Simulation summary

Formula  Space group  Case  Theory  Result
V6Fe5Ni  Immm  -  r²SCAN+SOC  Ni orbital moment for magnetization along the c axis 0.026 μ_B
ZnBa₄O  Cmcm  -  r²SCAN  average QTAIM charge of Ba 0.83 e; average QTAIM charge of Zn -1.83 e; average QTAIM charge of O -1.49 e
AgSi₂Bi₃  Cc  -  r²SCAN  theoretical density 6.893 g/cm3; mean NN distance 2.701 Å; unit cell dimension a 7.693 Å; b lattice parameter 13.57 Å; unit-cell parameter c 7.659 Å; conventional-cell β 107.6 degrees
Ag3AsO4  C2/c  holes  HSE06+SOC  S at carrier concentration 1e+18 cm⁻³ and T = 300 K 625 μV K⁻¹; S at carrier concentration 1e+19 cm⁻³ and T = 300 K 428 μV K⁻¹; S at carrier concentration 1e+20 cm⁻³ and T = 300 K 237 μV K⁻¹; S at carrier concentration 1e+21 cm⁻³ and T = 300 K 81 μV K⁻¹